{"compound": "Ca2Pd3O8", "space_group": "R-3m", "method": "DFT-r2SCAN", "lattice mismatch strain on 4H-SiC(0001) (best symmetry-preserving match) [%]": 0.6, "area of the smallest cell lattice-matched to 4H-SiC(0001) to within 2% [Å²]": 33, "ε_misfit on 4H-SiC(0001) (best simple match with symmetry retained) [%]": 0.6, "strain ε of the best simple epitaxial fit to 4H-SiC(0001) [%]": 0.6}